With DFT-r2SCAN, we obtain for CuS2O7 (P-1) (at 300 K) a Λ_median of heat-carrying phonons of 12 nm, a median group velocity of heat-carrying phonons of 2.6 km s⁻¹ and a median heat-carrier lifetime of 4.5 ps.
Calculations on La2NiPtO6 (P21/c) (at 300 K) with r²SCAN+U yield a Λ_median of heat-carrying phonons of 47 nm, a median group velocity of heat-carrying phonons of 2.7 km s⁻¹ and a median heat-carrier lifetime of 15 ps.